formula & space group & system & theory & result & measured \\
\hline
Li2ScMnF7 & Imma & - & PBE+U & lattice constant a 7.777 Å; lattice constant b 10.79 Å; lattice constant c 7.136 Å & - \\
Ti2AlN & P63/mmc & at 5 GPa & GGA-PBEsol & lattice constant a 2.937 Å; lattice constant c 13.40 Å; density 4.536 g/cm³; mean distance to the nearest neighbour 2.231 Å; shortest distance from Ti to its first shell of neighbours 2.048 Å; longest distance from Ti to its first shell of neighbours 2.048 Å & Ti2AlN (H phase, P63/mmc) at ambient pressure: a = 2.991, c = 13.619 Å, density 4.31 g/cm³ (298 K, from X-ray lattice parameters) \\